Computed values

| Compound | Space group | Method | Result |
|---|---|---|---|
| monoclinic Tl3Ho2PuS6 | C2/m | r2SCAN+rVV10 shifted to the HSE06 gap | refractive index at long wavelengths 2.46; electronic permittivity 6.05; refractive index at 589 nm 2.58; birefringence at long wavelengths 0.022; birefringence at 589 nm 0.018; onset of direct absorption at 1 per μm 2.61 eV |
| CsRbS | P4/nmm | r2SCAN+rVV10 shifted to the HSE06 gap | refractive index at long wavelengths 1.83; electronic permittivity 3.35; refractive index at 589 nm 1.91; birefringence at long wavelengths 0.004; birefringence at 589 nm 0.006; Abbe number 13 |